1. Li4CrGeO6 [C2]: HSE06 calculated band gap E_g 2.46 eV